MACE-MPA-0 (machine-learned potential) gives TiSi2O6 (space group C2) a conventional cell volume (Z = 2) of 274.0 Å³.

PBEsol gives WGeSi (space group Cmmm, orthorhombic) a unit cell volume of 170.1 Å³ and a number of atoms in the cell of 12.

PET-OMat-S (machine-learned potential) predicts that Sc5S6 (space group C2/m) has a cell volume of 420.4 Å³, a number of formula units Z of 2 and a volume per atom of 19.11 Å³.

r²SCAN+rVV10 gives ScAs3Se6 (space group R-3m, rhombohedral) a volume of the conventional unit cell (hexagonal axes, 30 atoms) of 677.4 Å³.

r²SCANh predicts that Hf3O3N2 (space group Cmcm, orthorhombic) has a cell volume of 444.8 Å³ and a number of formula units Z of 4.

r²SCAN gives AgTi4Se8 (space group R-3m, rhombohedral) a unit-cell volume (hexagonal axes, 39 atoms) of 916.9 Å³.

PBEsol predicts that Al2TeS (space group Fmmm) has a cell volume V (32 atoms) of 755.3 Å³.

TM predicts that Ba2AlTaO6 (space group Fm-3m) has a volume of the unit cell (40 atoms) of 506.2 Å³.

PET-MAD-S 1.6 (machine-learned potential) gives Zr12In2BiAs (space group Fm-3, cubic) a unit cell volume (Z = 4) of 1421 Å³.

HSE06 predicts that ordered Cs0.5K0.5GeH3 (space group Pm, monoclinic) has a cell volume V (10 atoms) of 200.8 Å³ and a volume per atom of 20.08 Å³.

MACE-MPA-0 (machine-learned potential) gives NbTa2Ge2Si4 (space group C222) a volume of the conventional unit cell (Z = 2) of 270.7 Å³ and a volume per atom of 15.04 Å³.

mBEEF predicts that CsRbSe (space group P4_2/mmc, tetragonal) has a unit cell volume (Z = 2) of 288.7 Å³.